First-principles data

Mg3P2 in P4_2/nmc was studied in r²SCAN, where its distance to the next valence band equals 0.00 eV.

Li2NbOF5 in C2 was studied in r²SCAN, where its distance to the next valence band equals 0.03 eV.

Within r2SCAN+rVV10, Ca2SCl2 in R-3m is found to have a distance to the next valence band of 0.00 eV.

C4H12N2O8SeU in C2/m was studied in r2SCAN+rVV10, where its distance to the next valence band equals 0.13 eV.

Ca2P2S6 in R-3 was studied in r2SCAN+rVV10, where its distance to the next valence band equals 0.10 eV.

AgZnPS4 in I-4 was studied in r²SCAN, where its distance to the next valence band equals 0.33 eV.

Within r2SCAN+rVV10, Ra2SeS in R-3m is found to have a distance to the next valence band of 0.00 eV.

Within r2SCAN+rVV10, RbAgBaBr4 in P2_1/m is found to have a distance to the next valence band of 0.01 eV.

Within r2SCAN+rVV10, RbAgCeCl6 in P-31c is found to have a distance to the next valence band of 0.00 eV.

Within r2SCAN+rVV10, Cs2MgZn2Se4 in C2/m is found to have a distance to the next valence band of 0.00 eV.

Sr3Ga2P4 in Pnnm was studied in r2SCAN+rVV10, where its distance to the next valence band equals 0.15 eV.

Within r2SCAN+rVV10, Ba2GeS5 in Cm is found to have a distance to the next valence band of 0.33 eV.

C6H14N2O2Si in P-1 was studied in r2SCAN+rVV10, where its distance to the next valence band equals 0.10 eV.

Within r2SCAN+rVV10, CsLi2I3 in P-4m2 is found to have a distance to the next valence band of 0.00 eV.

Within r2SCAN+rVV10, CsAg2Br3 in Cmcm is found to have a distance to the next valence band of 0.02 eV.

Fr2Ag2ZrTe4 in C222 was studied in r2SCAN+rVV10, where its distance to the next valence band equals 0.32 eV.

Cs2Pt3Po4 in Fmmm was studied in r2SCAN+rVV10, where its distance to the next valence band equals 0.43 eV.

Within r2SCAN+rVV10, C6H2O2F4 in P21/c is found to have a distance to the next valence band of 0.00 eV.

Zn2TiO4 in C2/m was studied in r²SCAN, where its distance to the next valence band equals 0.00 eV.

HfOS in P2_13 was studied in r²SCAN, where its distance to the next valence band equals 0.00 eV.

K3NaHf2O6 in C2/m was studied in r²SCAN, where its distance to the next valence band equals 0.00 eV.

Within r²SCAN, AcNbO4 in I4_1/a is found to have a distance to the next valence band of 0.00 eV.

Within r²SCAN, BaTiTeO6 in P312 is found to have a distance to the next valence band of 0.18 eV.

NdTbH2I4 in P-6m2 was studied in r2SCAN+rVV10, where its distance to the next valence band equals 0.25 eV.

Within r2SCAN+rVV10, Cs2NaErBr6 in Fm-3m is found to have a distance to the next valence band of 0.00 eV.

RbSrI2Br in P4/mmm was studied in r2SCAN+rVV10, where its distance to the next valence band equals 0.06 eV.

Within r²SCAN, AgGa(SO4)2 in C2/m is found to have a distance to the next valence band of 0.17 eV.

Within r2SCAN+rVV10, La3ZnGaSe7 in P6_3 is found to have a distance to the next valence band of 0.07 eV.

Rb3ScS3 in C2/m was studied in r2SCAN+rVV10, where its distance to the next valence band equals 0.00 eV.

C12H13ClN2O3 in P2_1 was studied in r2SCAN+rVV10, where its distance to the next valence band equals 0.00 eV.

Within r²SCAN, PdAs2O6 in Pmna is found to have a distance to the next valence band of 0.00 eV.

Within r2SCAN+rVV10, Ag2InSbS4 in Pmn21 is found to have a distance to the next valence band of 0.30 eV.